{"formula": "Sc4RuCu2In", "sg": "R-3m", "xc": "r²SCAN", "resistivity × MFP, worst axis [×10⁻¹⁶ Ω m²]": 20.0}
{"formula": "HfSb", "sg": "P63/mmc", "xc": "r²SCAN", "resistivity × MFP, worst axis [×10⁻¹⁶ Ω m²]": 33.4}